F6 Pd1 Rh1 (space group P21/c) | r²SCAN | average spin moment per Pd atom including induced moments: 1 Bohr magnetons
NiZrF6 (space group R-3) | r2SCAN+U | average spin moment per Ni atom including induced moments: 2 Bohr magnetons